Within DFT (PBEsol), a neutral Ni-site vacancy (V_Ni) in La-Ni compound La2Ni [C2/m, #12] (30-atom simulation cell) is found to have an average DOS within approximately ±0.4 eV of the Fermi level of 1.221 states/eV per atom.

Within r2SCAN meta-GGA, LaIr2Si (lanthanum iridium silicide) [Cmcm, #63] is found to have an EFG Vzz (La) of -4.96 ×10²¹ V/m², a magnitude of the La quadrupole coupling constant of 24.7 MHz, a highest La NQR frequency of 5.28 MHz, an EFG Vzz (Si) of -2.01 ×10²¹ V/m² and an asymmetry parameter of the electric field gradient at Si of 0.17.

the Ni-Au-Al compound Ni2AuAl [P4/mmm, #123] was studied in MACE-MPA-0 (machine-learned potential), where its lowest zone-center optical phonon frequency (negative if imaginary) equals 112.7 cm^-1.

Cu2ZnZrS4 (copper zinc zirconium sulfide) [I-42m, #121] was studied in r2SCAN meta-GGA, where its mean Bader atomic volume of copper equals 13.9 Å³, its mean Bader atomic volume of zinc equals 13.0 Å³, its mean Bader atomic volume of zirconium equals 15.2 Å³ and its mean Bader atomic volume of sulfur equals 25.7 Å³.

Ag2GeTe2S [Cmc21, #36] was studied in HSEsol, where its calculated E_gap equals 0.69 eV.

the Sr-Mg-Zn compound Sr5MgZn4 [P4/mmm, #123] was studied in r2SCAN meta-GGA, where its N(EF) equals 0.70 per eV per atom.

the LaLuO3/BaZrO3 heterojunction on a (001) LaLuO3 substrate was studied in a dielectric-dependent hybrid + SOC, where its VBO (LaLuO3 − BaZrO3) equals 0.581 eV, its calculated energy gap of LaLuO3 equals 6.562 eV and its calculated energy gap of BaZrO3 equals 5.211 eV.

Within r2SCAN+rVV10, the HfTe2/ZrNCl monolayer contact is found to have an ideal work of separation (unrelaxed) of 0.202 J m⁻², a vertical separation dz at the interface of 3.55 angstrom, a WF of the contact of 4.97 eV and a vacuum level shift on adding the 2D layer of -0.0831 eV.

Within r2SCAN meta-GGA, SrLaZnRuO6 [Pc, #7] is found to have a stiffness coefficient c11 of 250 GPa, a stiffness coefficient c12 of 114 GPa, a stiffness coefficient c13 of 136 GPa, a stiffness coefficient c22 of 207 GPa, a stiffness coefficient c23 of 112 GPa and a stiffness coefficient c33 of 235 GPa.

The (110) surface plane of Ta3MoSi2 (tantalum molybdenum silicide) [Fmm2, #42] (d_slab = 6.5 Å) was studied in r2SCAN+SOC, where its average DOS within approximately ±0.2 eV of the Fermi level equals 0.570 states/eV per atom.

Within OFR2, NiRhF6 (nickel rhodium fluoride) [P-3, #147] (remark: doubtful: it includes the strain energy of another functional's geometry) is found to have a heat of formation of -1.65 eV/atom.

Ge(SO4)2 [C2/c, #15] (300 K) was studied in r2SCAN+rVV10, where its wavenumber below which modes carry 50% of the heat in a polycrystal with 100 nm grains equals 64 cm^-1 and its wavenumber below which modes carry 90% of the heat in a polycrystal with 100 nm grains equals 234 cm^-1.

Within r2SCAN + SOC, holes in BeAlSiO4(OH) [P21/c] is found to have a maximum PF/τ at 300 K of 17 ×10¹⁰ W/(m K² s), a maximum PF/τ at 600 K of 26 ×10¹⁰ W/(m K² s) and a maximum PF/τ at 900 K of 28 ×10¹⁰ W/(m K² s).

The (112) surface plane of Ti-W compound TiW7 [P4/mmm, #123] was studied in r2SCAN meta-GGA, where its surface energy equals 3.40 J m⁻².

the AlGaN2(0001)–NbIr3 interface was studied in r2SCAN with HSE06 band edges (remark: this method failed its lab check), where its n-type Schottky barrier height equals 2.37 eV and its p-type Schottky barrier height equals 1.81 eV.

BiInS3 [Pnma] was studied in r2SCAN+rVV10, where its electron effective mass along the b axis equals 0.25 mₑ, its electron effective mass along c equals 0.41 mₑ and its conduction-band effective mass along a equals 1.2 mₑ.

Within r2SCAN meta-GGA, RbLiMoO4 (rubidium lithium molybdenum oxide) [P63, #173] is found to have a bulk modulus of 27 GPa.

Within r2SCAN+SOC, In6P4SbAs [Cm, #8] (-3% (010) biaxial strain) is found to have a calculated E_gap of 0.33 eV.

Within r2SCAN meta-GGA, YPdF6 [P-1] is found to have an EFG Vzz (Y) of -8.20 ×10²¹ V/m² and an asymmetry parameter of the electric field gradient at Y of 0.09.

Within r2SCAN meta-GGA, Ag3Au2In [C2/c] is found to have a nearest-neighbour spacing d(Ag–Ag) of 2.70 angstrom, a shortest Ag–In bond length of 2.73 angstrom and a nearest-neighbour spacing d(Au–Au) of 2.83 angstrom.

PdAs2(100) (Pa-3)/AgGaSe2(101) (I-42d) was studied in r2SCAN+rVV10, where its d_min (film–substrate) equals 2.43 angstrom and its dipole potential step across the interface equals 0.27 eV.

Within r2SCAN meta-GGA, Cs2LiFe(CN)6 [Fm-3m] (remark: has imaginary modes) is found to have a largest imaginary phonon frequency of -40 cm^-1 and a high-frequency edge of the phonon DOS of 2196 cm^-1.

The (010) surface of Sr2MgPt2Sn3 [Cm] (8.8 Å film) was studied in HSE06 hybrid DFT, where its average DOS within approximately ±0.2 eV of the Fermi level equals 0.341 states/eV per atom.

A neutral S-site vacancy (V_S) (site 3 of 10) in NbW4S10 (niobium tungsten sulfide) [Cm, #8] (30-atom simulation cell) was studied in r2SCAN+D3(BJ), where its average outward relaxation of the first-neighbor shell around the defect equals -0.019 angstrom and its maximum host-atom displacement equals 0.123 angstrom.